First-principles data

[r²SCAN+rVV10] Rb2NaTlBr6 (P21/c): magnitude of e²qQ/h at the Na site = 0.370 MHz, frequency of the uppermost Na NQR line = 0.198 MHz, principal component of the electric field gradient at the thallium site = 2.33 ×10²¹ V/m², asymmetry parameter of the electric field gradient at Tl = 0.29
[DFT (r2SCAN)] Ti₃MoC₃N (R3m, no. 160), -0.75% isotropic strain within the (101̄0) plane: perpendicular strain ε⊥ along the (101̄0) normal = 0.427 %
[r²SCAN + spin-orbit coupling] CuGaSeS (I212121), holes (remark: The undoped crystal's own electrons and holes change the coefficient by 10 μV/K or more up to 10¹⁸ per cm³ at 900 K, and the second set's often at heavier doping and lower temperature too. Those values hang on the gap, and on giving electrons and holes the same relaxation time. r2SCAN usually makes a gap too narrow. HSE06 gives these bands a gap of 1.72 eV): thermopower at 600 K for a doping level of 1e+18 cm⁻³ = 666 μV/K, thermopower at 600 K for a doping level of 1e+19 cm⁻³ = 469 μV/K, thermopower at 600 K for a doping level of 1e+20 cm⁻³ = 283 μV/K, thermopower at 600 K for a doping level of 1e+21 cm⁻³ = 134 μV/K
[DFT (r2SCAN)] Na2PdSiP2 (Ibam): principal component of the electric field gradient at the sodium site = 1.10 ×10²¹ V/m², asymmetry parameter of the electric field gradient at Na = 0.42, magnitude of e²qQ/h at the Na site = 2.75 MHz, frequency of the uppermost Na NQR line = 1.42 MHz, principal component of the electric field gradient at the silicon site = 0.66 ×10²¹ V/m², asymmetry parameter of the electric field gradient at Si = 0.22
[r²SCAN+rVV10] glassy tantalum hafnium aluminum oxide (Ta₀.₅Hf₀.₂₈Al₀.₂₂O₂.₁₄) (remark: a learned potential made the glass): 300 K min. thermal conductivity (Cahill-Pohl) = 0.90 W m⁻¹ K⁻¹, high-temperature limit of the Cahill-Pohl minimum thermal conductivity = 1.0 W m⁻¹ K⁻¹, P-wave velocity VP = 4.71 km s⁻¹, transverse speed of sound = 2.54 km s⁻¹
[DFT (r2SCAN)] RuIrPd₂ (R3m, no. 160): principal component of the electric field gradient at the ruthenium site = 2.01 ×10²¹ V/m², asymmetry parameter of the electric field gradient at Ru = 0.00, magnitude of e²qQ/h at the Ru site = 22.3 MHz, frequency of the uppermost Ru NQR line = 6.70 MHz
[DFT (r2SCAN)] ZrNb₃Rh₆ (P2₁/m, no. 11): formation energy from the elements = -0.6 eV/atom
[DFT (r2SCAN)] Tm₃Ni₆Ga₂ (Im3̄m, no. 229): temperature coefficient of resistance (TCR) at 300 K = 0.36 % per K, specific electrical resistance at 77 K = 13 micro-ohm cm, 300 K resistivity of a 8 nm line along the most conductive of the three axes = 110 micro-ohm cm, current-weighted MFP at 300 K = 4.4 nm, τ_Drude (300 K) = 13 fs, electronic contribution to the thermal conductivity at 300 K (Wiedemann–Franz law) = 9.7 W m⁻¹ K⁻¹